With HSE, we obtain for GeN<sub>2</sub>OSi (P1) (under biaxial strain of -0.75% in the (001) plane) a lowest zone-center optical phonon frequency (negative if imaginary) of 152.5 cm^-1. Calculations on Br<sub>2</sub>ClInPb (Cmcm) with r²SCAN+rVV10 shifted to the HSE06 gap yield a direct absorption edge (α = 1 μm⁻¹) of 3.04 eV, a calculated E<sub>onset</sub> − E<sub>g</sub> of 0.24 eV, a direct absorption edge (α = 10 μm⁻¹) of 3.55 eV, an absorption coefficient at 589 nm from direct transitions of 0.00 per μm and an ideal solar cell efficiency for a 0.5 μm thick absorber with direct absorption only of 5.0 %. Calculations on KRbSSe<sub>2</sub>Si (C2/m) with HSE yield a calculated energy band gap of 3.5 eV. With r²SCAN, we obtain for Os<sub>2</sub>P<sub>2</sub>Yb (I4/mmm) a number of electrons in occupied 5d states per Yb atom of 2.0, a number of electrons in occupied 4f states per Yb atom of 13.7, a DOS-weighted average of E − E<sub>F</sub> over occupied Yb 4f states of -0.46 eV, a number of electrons in occupied 5d states per Os atom of 7.1, a DOS-weighted average of E − E<sub>F</sub> over occupied Os 5d states of -3.48 eV and a number of electrons in occupied 3p states per P atom of 3.3. Calculations on NpO<sub>8</sub>S<sub>2</sub> (C2/m) with r²SCAN yield a N<sub>v</sub> at 300 K of 7.1e+20 cm^-3, a splitting between the top valence band and the next same-spin band of 0.15 eV and an absolute VBM↑–VBM↓ separation of 0.69 eV. Calculations on Cs<sub>3</sub>NbS<sub>3</sub>Te (R3m) with r²SCAN+rVV10 yield a density of states effective mass for electrons of 2.2 mₑ, a N<sub>C</sub> (300 K) of 8.2e+19 cm^-3, a spacing of the two lowest CBs of 0.00 eV, a hole effective mass of 22 mₑ, a m*<sub>DOS</sub>,h of 24 mₑ and a N<sub>v</sub> at 300 K of 3e+21 cm^-3. With r²SCAN, we obtain for FeLa<sub>8</sub>Pd<sub>2</sub> (C2/m) a formation energy from the elements of -0.2 eV atom⁻¹. With rVV10, we obtain for MgMoSe<sub>4</sub> (C2/c) (under biaxial strain of +3% in the (010) plane) a lowest zone-center optical phonon frequency (negative if imaginary) of -37.18 cm^-1. Calculations on Sb on S's site in C5H7ON3S·3H2O (P-1) with the study of a defect (r²SCAN+rVV10, along one configuration coordinate) yield a FWHM of the defect emission band at 300 K of 0.59 eV and a HR factor of the defect of 3.4. Calculations on FeO<sub>6</sub>RhTe (P4<sub>2</sub>nm) with HSE yield a highest Fe on-site moment magnitude within atom-centered spheres of 4.04 Bohr magnetons. With r²SCAN+rVV10, we obtain for a film of cubic Pt(111) on orthorhombic NiSi(111) a work of separation (WoS) of 4.50 J m⁻², a minimum distance across the interface d<sub>min</sub> of 2.25 Å and a ΔΦ (Pt relative to NiSi) of 0.985 eV. With r²SCAN, we obtain for O<sub>6</sub>Pd<sub>2</sub>Rh (P4<sub>2</sub>/mnm) an electronic DOS at the Fermi energy of 0.38 per eV per atom. With r²SCAN+rVV10, we obtain for B<sub>2</sub>Ba<sub>2</sub>S<sub>6</sub>Sr (C2/m) an avg. Bader vol. (Ba) of 27.4 Å3, an avg. Bader vol. (Sr) of 18.4 Å3, an avg. Bader vol. (B) of 4.4 Å3 and an avg. Bader vol. (S) of 31.9 Å3. Calculations on Ga<sub>2</sub>IrRu (Fm-3m) with r²SCAN yield a calculated energy band gap of 0.0 eV. With r²SCAN+rVV10, we obtain for S<sub>3</sub>SeW<sub>2</sub> (P-6m2) (temp. 600 K) a lattice thermal conductivity of 48 W/m·K, a κ<sub>lat</sub> without phonon-isotope scattering of 54 W/m·K, a κ<sub>ph</sub> with boundary scattering for 100 nm grains of 20 W/m·K, a thermal diffusivity of the lattice of 22 mm²/s, a ρc_v of 2.13 MJ/(m³ K) and a heat-capacity-weighted anharmonic phonon linewidth as a percentage of frequency of 0.37. Calculations on a disordered solid solution of Mn<sub>0.25</sub>Co<sub>0.75</sub>Pt<sub>3</sub> (Pm-3m) with r²SCAN yield a formation energy from the elements of -0.2 eV atom⁻¹.